TiSTe (P-6m2) by r²SCAN+rVV10 -> volume of the conventional unit cell (Z = 2) 139.2 Å³, volume per atom 23.19 Å³
rhombohedral TaNb3Se8 (No. 160) by r²SCAN+D3(BJ) -> volume of the conventional unit cell (hexagonal axes, 36 atoms) 794.3 Å³, volume per atom 22.07 Å³
rhombohedral Ru2Pt3 (No. 166) by DFT (r2SCAN) -> volume of the conventional unit cell (hexagonal axes) 219.0 Å³, number of atoms in the cell 15
hexagonal NaHg2O2I (No. 180) by DFT (PBE) -> volume of the conventional unit cell 412.9 Å³, number of atoms in the cell 18, volume per atom 22.94 Å³
monoclinic Ca2IrNiO6 (No. 14) by PBE+U -> volume of the conventional unit cell (Z = 2) 234.2 Å³
rhombohedral Sn3GeO8 (No. 148) by rigid-ion Morse (force field) -> volume of the conventional unit cell (hexagonal axes) 379.2 Å³, number of formula units Z 3, volume per atom 10.53 Å³
Y3ZnIn2Al3 (P-62m) by DFT (LDA) -> volume of the conventional unit cell (9 atoms) 188.5 Å³, volume per atom 20.94 Å³
cubic FeCo2Pb (No. 225) by r²SCAN+rVV10 -> volume of the conventional unit cell (Z = 4) 221.7 Å³, volume per atom 13.86 Å³